Calculated properties

## ilmenite-type LN, interstitial H atom, defect formation energy minimized over growth conditions
r²SCAN with HSE06 band edges results
remark: further charges may be stable
midgap formation energy: 0.16 eV

## monoclinic LiTlNd2Mo4O16 in C2/c, No. 15, Nd-on-Li antisite defect, defect formation energy minimized over growth conditions
r²SCAN with HSE06 band edges results
remark: further charges may be stable
midgap formation energy: -0.28 eV

## trigonal Pb2(BO3)Br in P321, No. 150, Br vacancy defect, defect formation energy minimized over growth conditions
r²SCAN with HSE06 band edges results
midgap formation energy: 0.18 eV

## tetragonal barium magnesium disilicate, substitutional Al on the Si site, defect formation energy minimized over growth conditions
r²SCAN with HSE06 band edges results
remark: further charges may be stable
midgap formation energy: 0.35 eV

## Mg2HgS3 in Fdd2, Al on Mg's site, site 8a at 0 0 0, in the growth that favours it most
r²SCAN with HSE06 band edges results
remark: further charges may be stable
midgap formation energy: -0.36 eV

## tetragonal Mg2HgZnS4 in I-42m, No. 121, substitutional Li on the Hg site, defect formation energy minimized over growth conditions
r²SCAN with HSE06 band edges results
remark: further charges may be stable
midgap formation energy: 0.35 eV

## ScVTe2O8 in P21/c, Te on Sc's site, in the growth that favours it most
r²SCAN+rVV10 with HSE06 band edges results
midgap formation energy: 0.43 eV

## orthorhombic CaC2O4 (calcium oxalate) in Pmna, No. 53, substitutional Cl on the O site, Wyckoff position 4h (0, 0.47, 0.18), at the chemical potential limit most favourable to the defect
r²SCAN with HSE06 band edges results
midgap formation energy: 1.99 eV